Calculated properties

formula & space group & case & functional & remark & result \\
\hline
CsRbCdSnCl6 & R3 & - & AM05 & - & direction-averaged optical dielectric constant 3.827; directionally averaged long-wavelength refractive index 1.956 \\
Ca$_{2}$FeN$_{2}$ & C2/m & N 1s XPS peak, reference: TiN, in space group 225 & r²SCAN & - & BE relative to the VBM 395.79 eV; core-level shift -1.38 eV; initial-state core-level shift -1.58 eV; final-state part of the XPS binding energy shift 0.20 eV \\
Mg$_{3}$Zn$_{5}$S$_{7}$Se & P3m1 & - & DD-r2SCANH & - & calculated E$_{g}$ (direct) 3.654 eV \\
Hf$_{4}$ZrS$_{10}$ & P$\bar{3}$m1 & neutral S-site vacancy (V$_{S}$) (site 2 of 5), 60-atom supercell, referenced to the pure elements & rVV10 & - & defect formation energy 4.3 eV \\
Sr2ZnGa5 & Cmcm & - & r²SCAN & - & average volume per atom 23 Å3/atom \\
YNi$_{3}$Cu$_{2}$ & P6/mmm & (0001) biaxial strain, ε = -0.75% & r²SCAN & - & frequency of the lowest Γ-point optical mode (negative values denote imaginary frequencies) 61.76 1/cm \\
BaCu$_{2}$Ge & P6$_{3}$/mmc & - & SevenNet-l3i5 (machine-learned potential) & - & bulk modulus 54 GPa \\
LaMnZn$_{11}$ & C2/m & - & r²SCAN & - & ρ × λ (worst axis) 32.8 ×10⁻¹⁶ Ω m² \\
a-TaO (atomic ratio Ta:O = 28.6:71.4) & - & Cr-on-Ta substitution (Cr$_{Ta}$) & HSE06 & this method missed its lab check; a learned potential made the glass; often inside a band & trap level σ over sites (vertical transition 0 → +1, energies from E$_{v}$) 0.22 eV; trap level σ over sites (vertical transition -2 → -3, energies from E$_{v}$) 0.10 eV \\
Mg$_{3}$WN$_{4}$ & Pmn2$_{1}$ & Mg interstitial (Mg$_{i}$) & r2SCAN with HSE06 band edges & - & (2+/1+) thermodynamic transition level above the valence band edge 3.55 eV; (2+/1+) thermodynamic transition level below the conduction band edge 1.27 eV \\
rutile SnO$_{2}$ & - & interstitial As (As$_{i}$) diffusion, 5+ charge state & HSE06 & - & [0 0 1] migration barrier 0.95 eV \\
Fe$_{4}$Ni$_{3}$ & I4/mmm & - & r²SCAN & - & μ$_{0M}$ 2.00 T; spin polarization at the Fermi level -70 % \\
amorphous tantalum titanium silicon lanthanum oxide (Ti/(Ta+Ti+Si+La) = 0.3, Si/(Ta+Ti+Si+La) = 0.21, La/(Ta+Ti+Si+La) = 0.05) & - & - & r²SCAN & a learned potential made the glass & ε$_{s}$ 18.144 \\
BaHf(PO4)2 & C2/m & - & r²SCAN & - & Fröhlich polaron constant α of conduction electrons 5.92; average ħω_LO 45 meV \\
CaSnBi$_{2}$O$_{8}$ & Imm2 & - & MACE-MPA-0+D3(BJ) (machine-learned potential) & - & polycrystalline shear wave velocity 2.317 km s⁻¹; elastic Debye temperature θ$_{D}$ 321.1 K \\
Ti4ZnGe7 & I-4m2 & - & SCAN & - & enthalpy of formation -0.5 eV atom⁻¹ \\